* Zr2FeZn intermetallic (space group P4/mmm, No. 123): r2SCAN meta-GGA zirconium site moment -0.37 μB, iron site moment 1.86 μB, zinc site moment -0.04 μB
* silver ruthenium bromide (Ag3RuBr7) (space group Cm, No. 8): r²SCAN+rVV10 ruthenium site moment 1.24 μB
* sodium strontium europium fluoride (Na2SrEuF8) (space group I-4m2, No. 119): r2SCAN meta-GGA europium site moment 5.55 μB
* nickel ruthenium selenide (Ni8RuSe8) (space group Fm-3m, No. 225): r2SCAN meta-GGA nickel site moment 0.06 μB
* C14 MgCo2 (space group P63/mmc, No. 194): r2SCAN meta-GGA magnesium site moment -0.10 μB
* Sr2Ca8Mg (space group C2/m): r2SCAN meta-GGA strontium site moment 0.04 μB
* C18H20CuN6O10 (space group P-1, No. 2): r²SCAN+rVV10 copper site moment 0.66 μB
* cobalt boride (Co7B3) (space group P63mc, No. 186): r2SCAN meta-GGA boron site moment -0.08 μB